Calculated properties

With r2SCAN+U, we obtain for La12Mo11O36 (P1) a unit-cell volume of 787.6 Å³ and a number of formula units Z of 1. Calculations on InGa4AlP6 (P3m1) with GFN1-xTB (tight binding) yield a unit-cell volume of 273.2 Å³ and a number of formula units Z of 1. Calculations on BaSrTl2I6 (R3) with PET-MAD-S 1.6+D3(BJ) (machine-learned potential) yield a unit-cell volume (hexagonal axes) of 1465 Å³ and a number of formula units Z of 3. With DFT (PBEsol), we obtain for PtCoCu6 (P4/mmm) a unit-cell volume of 94.12 Å³ and a number of atoms in the cell of 8. With PBE+D3(BJ), we obtain for Hf3ZrS3Se5 (P3m1) a unit-cell volume of 279.0 Å³ and a number of atoms in the cell of 12. Calculations on HfSnO4 (P2/c) with DFT (PBEsol) yield a unit-cell volume of 165.9 Å³ and a number of atoms in the cell of 12. With r2SCAN meta-GGA, we obtain for BaIr2B2H (I4mm) a unit-cell volume (Z = 2) of 176.2 Å³. Calculations on MgZrCoIn (P4/nmm) with DFT (PBEsol) yield a unit-cell volume of 143.0 Å³ and a number of formula units Z of 2. Calculations on SnGe2SiO8 (Imm2) with DFT (PBEsol) yield a unit-cell volume of 233.1 Å³ and a number of formula units Z of 2. With r2SCAN meta-GGA, we obtain for TiVMo2O6 (R3) a unit-cell volume (hexagonal axes) of 314.8 Å³ and a number of formula units Z of 3. With r2SCAN+U, we obtain for InUI6 (R-3) a unit-cell volume (hexagonal axes, 24 atoms) of 1013 Å³. With PET-OMat-S (machine-learned potential), we obtain for Ta2Ir5Co (Amm2) a unit-cell volume of 235.4 Å³ and a number of atoms in the cell of 16. Calculations on BeB31ON31 (R3m) with r2SCAN meta-GGA yield a unit-cell volume (hexagonal axes, 192 atoms) of 1137 Å³ and a volume per atom of 5.920 Å³. Calculations on InGeS3 (P-31m) with r2SCAN+D3(BJ) yield a unit-cell volume of 224.6 Å³ and a number of formula units Z of 2. Calculations on TiWN (P4/nmm) with rMS-RPBEl yield a unit-cell volume of 71.94 Å³ and a number of formula units Z of 2. With r2SCAN meta-GGA, we obtain for MnFeHfSi2 (I-4m2) (remark: doubtful) a unit-cell volume of 141.3 Å³ and a number of formula units Z of 2.